Calculated properties

monoclinic C10H8N4O14SYb2 [C2/c, no. 15] by r²SCAN+rVV10 -> effective mass of holes in the c direction 2.2 m_e, mh* (∥ b) 7.0 m_e, effective mass of holes normal to the (100) plane 39 m_e
monoclinic K2CeScSe4 [P2/m, no. 10] by r²SCAN+rVV10 -> mh* (∥ b) 18 m_e
tetragonal ordered CaSe0.5S0.5 [P4/nmm, no. 129] by r2SCAN -> effective mass of holes in the a–b plane 0.61 m_e, effective mass of holes in the c direction 1.6 m_e
orthorhombic ordered TlTe0.5S1.5 [Pnma, no. 62] by r²SCAN+rVV10 -> effective hole mass parallel to a 0.52 m_e, mh* (∥ b) 0.57 m_e, effective mass of holes in the c direction 2.3 m_e
orthorhombic Li2ScO2F [Pmmn, no. 59] by r2SCAN -> effective hole mass parallel to a 0.54 m_e, mh* (∥ b) 2.0 m_e
trigonal NaLiWCl6 [P-31c, no. 163] by r²SCAN+U -> effective mass of holes in the a–b plane 7.0 m_e, effective mass of holes in the c direction 25 m_e
Ba4FeNbO8 [P21/c] by r²SCAN+U -> mh* (∥ b) 4.6 m_e
hexagonal Ba2Zn2Sb2O [P63/mmc, no. 194] by r²SCAN+rVV10 -> effective mass of holes in the a–b plane 0.25 m_e, effective mass of holes in the c direction 0.87 m_e
rhombohedral Li4Sm3HoSe8 [R-3m, no. 166] by r2SCAN -> effective mass of holes in the a–b plane 1.9 m_e, effective mass of holes in the c direction 0.34 m_e
monoclinic Li3PdIn2O6 [C2/m, no. 12] by r2SCAN -> mh* (∥ b) 4.0 m_e, hole effective mass at 18° from the normal to the ab plane 5.0 m_e, mh at 18° to [100] 17 m_e
orthorhombic NH4VO2(HPO4) [Pca21, no. 29] by r²SCAN+rVV10 -> effective mass of holes in the c direction 2.6 m_e, effective hole mass parallel to a 7.5 m_e, mh* (∥ b) 31 m_e
orthorhombic LaBiGeO5 [Pbca, no. 61] by r2SCAN -> effective hole mass parallel to a 8.5 m_e, effective mass of holes in the c direction 30 m_e, mh* (∥ b) 33 m_e
rhombohedral Rb3CuSe2 [R-3c, no. 167] by r²SCAN+rVV10 -> effective mass of holes in the a–b plane 19 m_e, effective mass of holes in the c direction 14 m_e
triclinic C10H11ClN2OS [P-1, no. 2] by r²SCAN+rVV10 -> mh* along [011] 3.4 m_e
tetragonal Bi4Ti3O12 by r2SCAN -> effective mass of holes in the a–b plane 1.0 m_e
monoclinic Ca2SnRuO6 [P21/c, no. 14] by r2SCAN -> mh* (∥ b) 9.9 m_e, mh* along [10−1] 16 m_e, effective mass of holes at 21° to the bc-plane normal 24 m_e